DFT results

According to r²SCAN, Ba1 Ge1 Mg1 O4 [P6_3] has a volume of the unit cell of 225.4 Å³ and a number of atoms in the cell of 14.